Within r2SCAN, tetragonal tantalum platinum silicide (TaPt5Si) in P4/mmm, No. 123 is found to have a magnetic moment of 0.00 μB per formula unit.
monoclinic lithium strontium palladium fluoride (LiSrPdF6) in C2, No. 5 was studied in r2SCAN, where its magnetic moment per formula unit equals 1.00 μB.
Within LDA, tetragonal Ni3Cu intermetallic in P4/mmm, No. 123 (remark: other calculations of this phase find no net moment) is found to have a total magnetic moment of 1.54 μB per formula unit.
cubic lithium iridium antimonide (Li2IrSb) in F-43m, No. 216 was studied in r2SCAN, where its total magnetic moment equals 0.00 μB/formula unit.
Within r2SCAN, rhombohedral iron ruthenium oxide (Fe3RuO6) in R3, No. 146 is found to have a net moment of 4.0 μB per formula unit.
Fe5CoAl2 in Pbam was studied in LAK (remark: another spin order may be lower), where its total spin moment per formula unit equals 14.90 μB.
Within r2SCAN+rVV10, Zn3In2S6 in P3m1 is found to have a net moment of 0.00 μB per formula unit.
Within r2SCAN, tetragonal HfMnIr2 intermetallic in P4/mmm, No. 123 is found to have a magnetic moment per formula unit of 0.00 μB.
Within r2SCANh, orthorhombic CdZn7In8Al8O32 in Fmm2, No. 42 is found to have a magnetic moment of 0.00 μB/formula unit.
tetragonal YBi(PO4)2 in I-4m2, No. 119 was studied in r2SCAN, where its total magnetic moment equals 0.00 μB/formula unit.
orthorhombic gallium phosphide (GaP) in Pnnm, No. 58 was studied in r2SCAN, where its total spin moment per formula unit equals 0.00 μB.
Within r2SCANh, tetragonal PbZn7Ga16Ge8N32 in I-42m, No. 121 is found to have a magnetic moment of 0.00 μB/formula unit.